Calculated properties

When Fe$_{3}$O$_{4}$ in No. 63 is calculated with GW (G0W0@HSE06), the calculated band gap is 1.3 eV.

We ran r2SCAN on Zr3Co2PtAl3 in P-62m and found that its mean interband ε2 from 800 to 2500 nm is 25.

When Y2Fe3Al in R-3m is calculated with r2SCAN, the elastic constant (C11) is 176 GPa, the elastic constant (C12) is 49.8 GPa, the elastic constant (C13) is 41.5 GPa, the elastic constant (C33) is 149 GPa, the elastic constant (C44) is 48.2 GPa and the elastic constant (C14) is -1.2 GPa.

When ZrNiGa$_{2}$ in No. 63 is calculated with r2SCAN, the mean interband ε2 from 800 to 2500 nm is 26.

We ran r2SCAN on a neutral missing Cu atom in Ti$_{4}$CuAu$_{3}$ in No. 25 (Cu-rich) and found that its formation energy is 1.6 eV.

We ran r2SCAN on VMn$_{3}$Co$_{4}$ in No. 139 and found that its plasma frequency is 2.36 eV, its rms Fermi velocity is 3.53 ×10⁵ m/s, its resistivity times mean free path is 34.6 ×10⁻¹⁶ Ω m², its lowest plasma frequency is 2.02 eV, its highest plasma frequency is 2.51 eV and its resistivity times mean free path along best axis is 30.7 ×10⁻¹⁶ Ω m².

We ran r2SCAN on Li2CaGeO4 in I-42m (remark: signs depend on the cell's orientation) and found that its electrons' part of the Pockels coefficient (r63) is 0.32 pm/V and its electrons' part of the Pockels coefficient (r41) is 0.31 pm/V.

When BaSrTbBiO$_{6}$ in No. 216 is calculated with HSE06 (remark: 4f levels left out), the calculated band gap is 3.9 eV.

When CeEuAl$_{3}$O$_{7}$ in No. 35 is calculated with r2SCAN+U, the electrons per atom (filled shells, Ce 5d) is 1.1, the band centre from the valence band top (filled shells, Ce 5d) is -6.64 eV, the electrons per atom (filled shells, Ce 4f) is 1.2, the band centre from the valence band top (filled shells, Ce 4f) is -1.97 eV, the electrons per atom (filled shells, Eu 5d) is 0.8 and the band centre from the valence band top (filled shells, Eu 5d) is -6.35 eV.

When Cs2KTl3Br6 in C2/m is calculated with r2SCAN+rVV10, the mean electron effective mass is 0.85 m_e.

We ran r2SCAN on Pd$_{5}$GeSi in No. 123 and found that its shear modulus is 67.5 GPa, its Young's modulus is 180 GPa, its Poisson ratio is 0.33, its density is 10 g/cm³, its hydrostatic bulk modulus is 178 GPa and its universal anisotropy index is 0.40.

We ran r2SCAN+rVV10 on La$_{3}$ScSb$_{5}$ in No. 193 and found that its colour CIELAB (L*) is 74, its colour CIELAB (a*) is 1, its colour CIELAB (b*) is -1 and its colour CIELAB (C*) is 1.

We ran r2SCAN+U on a (010) slab of Cs$_{2}$Mn(SO$_{4}$)$_{2}$·6H$_{2}$O in No. 14 (top layer O, then OH, from the bulk band edges) and found that its surface electron affinity is 1.4 eV.

We ran r2SCAN+rVV10 on Sc$_{2}$Te$_{3}$ in No. 43 and found that its bulk over shear modulus is 1.63, its longitudinal sound speed is 3.57 km/s, its transverse sound speed is 2.07 km/s, its mean sound speed is 2.30 km/s, its Debye temperature is 219 K and its minimum lattice thermal conductivity is 0.44 W/(m K).

We ran r2SCAN+U on Mg$_{14}$MnVO$_{16}$ in No. 123 and found that its mean phonon frequency (Mg) is 343 cm-1, its mean phonon frequency (Mn) is 227 cm-1, its mean phonon frequency (V) is 293 cm-1 and its mean phonon frequency (O) is 440 cm-1.

We ran r2SCAN+rVV10 and r2SCAN on BaMg$_{2}$BiSb in No. 156 and found that its strongest infrared line is 202 cm-1, its strongest infrared line's intensity is 722 km/mol, its total infrared intensity is 1239 km/mol and its highest polar longitudinal frequency is 256 cm-1.

When MnNiRhAl in No. 216 is calculated with r2SCAN, the states at the Fermi level is 0.25 per eV per atom.

We ran r2SCAN on Zn$_{2}$GaSbO$_{6}$ in No. 146 (at 600 K) and found that its median free path (heat carriers) is 24 nm, its median speed (heat carriers) is 3.4 km/s and its median lifetime (heat carriers) is 5.5 ps.

When BaPtBr$_{4}$ in No. 119 is calculated with r2SCAN+rVV10 shifted to the HSE06 gap, the onset of direct absorption at 1 per μm is 3.48 eV, the calculated onset above band gap is 0.68 eV, the onset of direct absorption at 10 per μm is 4.77 eV, the direct absorption at 589 nm is 0.00 per μm and the efficiency of an ideal solar cell 0.5 μm thick by direct absorption is 1.7 %.

When a (110) slab of Mg$_{2}$ZnMoN$_{4}$ in No. 121 (top layer a half layer of Mg, then N) is calculated with r2SCAN, the outer atoms move out from slab middle (Mg) is -0.51 Å.

We ran HSEsol on Mg$_{8}$Hg$_{8}$Cd$_{16}$OSe$_{31}$ in No. 8 and found that its volume is 27 Å³/atom.

When LiAlC$_{2}$O$_{6}$ in No. 148 is calculated with PBEsol, the lowest optical phonon at the zone centre (negative if imaginary) is 229.8 cm⁻¹, the mean electronic relative permittivity is 2.905, the mean lattice thermal conductivity at 300 K is 9.566 W/(m K), the lattice thermal conductivity across the c axis at 300 K is 12.39 W/(m K), the lattice thermal conductivity along the c axis at 300 K is 3.914 W/(m K) and the mean lattice thermal conductivity at 300 K with a single isotope of each element is 9.612 W/(m K).

When (NH$_{4}$)$_{2}$Cu(PO$_{3}$F)$_{2}$·2H$_{2}$O in No. 12 is calculated with r2SCAN+U+rVV10, the formation energy is -1.4 eV/atom.

When NaGdCu$_{6}$O$_{8}$ in No. 200 is calculated with r2SCAN+U, the largest atomic moment is 6.87 μB, the magnetisation is 0.00 T and the lead of parallel spins over the best other order is -63 meV per magnetic atom.

We ran r2SCAN+rVV10 on hole self-trapping in Mg$_{2}$Al$_{2}$S$_{5}$ in No. 164 and found that its trapping energy is 0.12 eV, its level above valence band is 0.56 eV and its distortion energy is 0.44 eV.

When Mn2TaGa in Fm-3m is calculated with r2SCAN, the states at the Fermi level per eV per atom of its element (Mn 3d) is 0.81, the states at the Fermi level per eV per atom of its element (Ta 5d) is 0.53, the states at the Fermi level per eV per atom of its element (Ga 4s) is 0.021 and the states at the Fermi level per eV per atom of its element (Ga 4p) is 0.25.

We ran r2SCAN on Th$_{2}$In in No. 140 and found that its shear modulus is 28.1 GPa, its Young's modulus is 74.0 GPa, its Poisson ratio is 0.32, its density is 10.4 g/cm³, its hydrostatic bulk modulus is 68.2 GPa and its universal anisotropy index is 0.25.

When Pd$_{2}$CrO$_{6}$ in No. 2 (at 300 K) is calculated with r2SCAN+rVV10, the median free path (heat carriers) is 41 nm, the median speed (heat carriers) is 4.2 km/s and the median lifetime (heat carriers) is 9.6 ps.

We ran r2SCAN shifted to the HSE06 gap on NaGdAs$_{2}$O$_{7}$ in No. 5 and found that its refractive index at 589 nm (at 18° from a) is 1.70, its refractive index at 589 nm (at 30° from c) is 1.71 and its refractive index at 589 nm (along b) is 1.72.

When Rb$_{2}$Li$_{2}$CaZnSe$_{4}$ in No. 21 is calculated with HSE06, the calculated band gap is 3.1 eV.

When a neutral Ag vacancy in Ag2BeSiTe4 in I-4 (site 2a at 0 0 0, Ag-rich) is calculated with r2SCAN+rVV10, the unrelaxed formation energy is 0.76 eV.

We ran r2SCAN+rVV10 on NH$_{4}$Te$_{2}$ in No. 121 and found that its volume is 17 Å³/atom.